Computed values

Mg6NiO8 [Fm-3m]
functional: r2SCAN+U
net magnetic moment: 0.00 μB per formula unit

MnCoPtNi [Pmmm]
functional: LDA
remark: another spin order may be lower
net magnetic moment: 4.74 μB per formula unit

Li3MgPd2Ge2 [I-42d]
functional: r²SCAN
net magnetic moment: 0.00 μB per formula unit

LiBi2 [I4/mmm]
functional: r²SCAN
net magnetic moment: 0.00 μB per formula unit

Ti5As3 [Pnma]
functional: r²SCAN
net magnetic moment: 0.00 μB per formula unit

C6H14Cl4CoSb2 [P21/c]
functional: rVV10
remark: another spin order may be lower
net magnetic moment: 3.00 μB per formula unit

Cs4IBr3 [Pm-3m]
functional: rev-vdW-DF2
net magnetic moment: 0.00 μB per formula unit

MgHfCu4 [F-43m]
functional: r²SCAN
net magnetic moment: 0.00 μB per formula unit